Simulation summary

Within PBE+D3(BJ), a free-standing 2D crystal of PtSn₂S₄Se₂ [C2/m] (2L) is found to have a cleavage energy of 0.38 J/m².